LDA+U predicts that ZnNi2V2O8 in Cmce (remark: another spin order may be lower) has a net moment of 4.00 μB/formula unit. BEEF-vdW predicts that VFe3O6 in R3 (remark: not the ground state) has a total magnetic moment of 13.0 μB/formula unit.